First-principles data

Crystal & Symmetry & Theory & Result \\
\hline
TaMoN$_2$ & P-6m2, hexagonal & PBE & unit cell volume (4 atoms) 42.39 Å³; volume per atom 10.60 Å³ \\
C4H7BrINS2 & Cc & HSE06 & conventional cell volume 1082 Å³; number of atoms in the cell 64 \\